Calculated properties

r2SCAN+rVV10 gives LiV<sub>2</sub>Mo<sub>2</sub>O<sub>8</sub>(AsO<sub>4</sub>) (space group P2<sub>1</sub>/c) a cell volume V (72 atoms) of 1009 Å³ and a volume per atom of 14.01 Å³.
DFT-r2SCAN gives MgLi<sub>2</sub>SiSe<sub>4</sub> (space group I-42m) a volume of the unit cell (16 atoms) of 374.5 Å³.
DFT-PBE gives tetragonal CaTiO<sub>3</sub> perovskite a unit cell volume (20 atoms) of 229.6 Å³ and a volume per atom of 11.48 Å³.
PET-OMat-S (machine-learned potential) predicts that V5NiSi2 (space group P-4m2) has a cell volume V of 101.6 Å³ and a number of formula units Z of 1.
DFT (LDA) predicts that dolomite-type CaB<sub>2</sub>SnO<sub>6</sub> has a unit cell volume (hexagonal axes) of 320.3 Å³, a number of formula units Z of 3 and a volume per atom of 10.68 Å³.
r2SCAN+U predicts that NiSnSi<sub>2</sub>O<sub>6</sub> (space group C2/c) has a unit cell volume of 465.2 Å³ and a number of formula units Z of 4.
DFT-HSE06 gives LaAl(BO<sub>3</sub>)<sub>2</sub> (space group R-3) a unit cell volume (hexagonal axes) of 315.9 Å³, a number of atoms in the cell of 30 and a volume per atom of 10.53 Å³.
PET-OMAD-S (machine-learned potential) gives Ag<sub>7</sub>Pt (space group Fm-3m) a conventional cell volume of 522.2 Å³, a number of formula units Z of 4 and a volume per atom of 16.32 Å³.
DFT-r2SCAN predicts that TiTaC (space group R3m) has a unit cell volume (hexagonal axes) of 122.0 Å³ and a number of formula units Z of 3.
r2SCAN+rVV10 predicts that SrPbCl4 (space group Pmn21) has a cell volume V (Z = 2) of 306.6 Å³.
r2SCAN+D3(BJ) predicts that LiSbSe2 (space group R-3m) has a unit-cell volume (hexagonal axes, Z = 3) of 269.7 Å³ and a volume per atom of 22.47 Å³.
MACE-MPA-0 (machine-learned potential) gives Bi<sub>2</sub>O<sub>2</sub>Se (space group Fmmm) a unit cell volume of 381.3 Å³, a number of atoms in the cell of 20 and a volume per atom of 19.06 Å³.
PET-OMAD-S (machine-learned potential) gives WC-type MoP a unit cell volume (Z = 1) of 28.15 Å³.
BEEF-vdW gives In4GaPAs4 (space group R3m) a conventional cell volume (hexagonal axes) of 849.3 Å³ and a number of formula units Z of 3.
DFT-r2SCAN gives Ca2Sc2Si2O (space group I4/mmm) a unit cell volume of 287.6 Å³ and a number of atoms in the cell of 14.
PET-OMat-S (machine-learned potential) gives InGaPAs (space group Pmn21) a unit-cell volume of 200.6 Å³ and a number of formula units Z of 2.
PBE+D3(BJ) predicts that InTe (space group P-6m2) has a unit cell volume (8 atoms) of 281.4 Å³.
MS-PBEl gives MgNi<sub>2</sub>In (space group P4/mmm) a unit-cell volume of 57.88 Å³ and a number of atoms in the cell of 4.
DFT-PBE gives Zr3BSb (space group Pm-3m) a unit-cell volume (5 atoms) of 99.55 Å³.
DFT-PBE gives A15 Ti<sub>3</sub>Ir a unit cell volume of 126.1 Å³ and a number of formula units Z of 2.
r2SCAN+U gives NiTaO<sub>4</sub> (space group P2/c) a cell volume V (Z = 2) of 124.6 Å³ and a volume per atom of 10.38 Å³.
DFT-r2SCAN gives YAcO2S (space group P4mm) a unit cell volume (Z = 1) of 107.5 Å³ and a volume per atom of 21.50 Å³.
PET-OMat-S (machine-learned potential) gives Al5N2P2Sb (space group I-4m2) a unit cell volume of 345.6 Å³, a number of formula units Z of 2 and a volume per atom of 17.28 Å³.
AM05 gives TiMo (space group Cmmm) a unit cell volume (Z = 2) of 61.94 Å³ and a volume per atom of 15.48 Å³.